Computed values

[r2SCAN+rVV10] Cmcm YGe3(001) on F-43m BAs(111)A, fit 2 (remark: this method failed a lab check: work of separation): work of separation W_sep = 2.20 J/m²
[r2SCAN meta-GGA] RbPb₂Ta₃O₁₀ (#123): main component Vzz of the EFG tensor at Rb = 2.03 ×10²¹ V/m², rubidium electric field gradient (EFG) asymmetry parameter = 0.00, abs(CQ) for Rb = 6.56 MHz, highest nuclear quadrupole resonance frequency of rubidium = 3.28 MHz, main component Vzz of the EFG tensor at Pb = 4.44 ×10²¹ V/m², lead electric field gradient (EFG) asymmetry parameter = 0.00